Compound, Space group, Theory, Result
rhombohedral TaGe2Sb, "R3m, #160", r2SCAN, cell volume (hexagonal axes) 249.2 Å³; number of formula units Z 3; volume per atom 20.77 Å³
Ge7Sn, P3m1, PBEsol, cell volume 194.5 Å³; number of formula units Z 1
orthorhombic calcium dihydride, -, r2SCAN, volume of the unit cell 141.5 Å³; number of formula units Z 4
cubic CuNiZrMg, "F-43m, #216", r2SCAN, unit cell volume (16 atoms) 247.8 Å³
orthorhombic AuK2F5, "Cmcm, #63", LDA, unit cell volume (Z = 4) 644.9 Å³
ZrIrCoAl, F-43m, HSE06, conventional cell volume (16 atoms) 243.2 Å³; volume per atom 15.20 Å³
orthorhombic Al3Fe3Mn2, "Immm, #71", r2SCAN, unit-cell volume 210.2 Å³; number of formula units Z 2; volume per atom 13.14 Å³
tetragonal Al2RhNb, "P4/mmm, #123", MS0, volume of the unit cell 59.37 Å³; number of atoms in the cell 4